Calculated properties

LaMg₅Rh₂ (Immm) by r²SCAN → convex hull distance ΔE_hull 16 meV/atom, cohesive energy 3.32 eV/atom, density of states at the Fermi energy 0.46 per eV per atom, bare linear specific-heat coefficient γb 8.64 mJ/(mol K²), D_calc 4.57 g cm⁻³